1. TaSc5C4 (space group #5): r²SCAN density 5.00 g/cm3, E_compound − E_competing phases 11 meV/atom, cohesive energy Ec 6.52 eV per atom, DOS at the Fermi level 0.33 per eV per atom
2. amorphous germanium-arsenic-selenium-sulfur (15 at.% Ge, 11 at.% As, 55 at.% Se and 19 at.% S): r²SCAN+rVV10 (remark: a learned potential made the glass) density 3.84 g/cm3
3. In4TlI2Br3 (space group #44): GGA-PBEsol density 5.267 g/cm3, mean NN distance 3.274 Å, lattice constant a 4.705 Å, unit cell dimension b 6.653 Å, c 23.31 Å, mean I–neighbor distance (6 nearest neighbors) 3.375 Å
4. CoTe2O5 (space group Pnma): r²SCAN+U density 5.55 g/cm3, E_compound − E_competing phases 14 meV/atom
5. NbIn2O5 (space group #13): r²SCAN density 6.21 g/cm3, E_compound − E_competing phases 76 meV/atom, cohesive energy Ec 5.37 eV per atom
6. BiYSr2Se5 (space group #12): r²SCAN+rVV10 density 5.18 g/cm3, E_compound − E_competing phases 28 meV/atom, cohesive energy Ec 4.48 eV per atom
7. InPd2Y (space group #225): GGA-PBEsol density 9.23 g/cm3, E_compound − E_competing phases -12 meV/atom, DOS at the Fermi level 0.50 per eV per atom
8. Cr5BaTe2Se6 (space group #12): r²SCAN density 5.81 g/cm3, E_compound − E_competing phases 33 meV/atom, cohesive energy Ec 3.74 eV per atom, DOS at the Fermi level 0.40 per eV per atom
9. Sr3Lu2Fe2Nb2As2N6S (space group I4/mmm): r²SCAN density 6.47 g/cm3, E_compound − E_competing phases 39 meV/atom, cohesive energy Ec 5.45 eV per atom, DOS at the Fermi level 0.02 per eV per atom
10. CdTe2 (space group Pa-3): r²SCAN density 6.48 g/cm3, E_compound − E_competing phases 65 meV/atom, cohesive energy Ec 2.18 eV per atom
11. a-Al19.3Ca8.3Ge6.3Si5.5O60.7: r²SCAN+rVV10 (remark: a learned potential made the glass) density 3.203 g/cm3, modulus of elasticity 95.158 GPa, cation coordination number (mean) 4.674, average nearest-neighbor bond length 1.934 Å, formation energy relative to the pure elements -2.966 eV per atom
12. chalcopyrite CuBSe2: r²SCAN density 5.71 g/cm3, E_compound − E_competing phases 42 meV/atom, cohesive energy Ec 3.97 eV per atom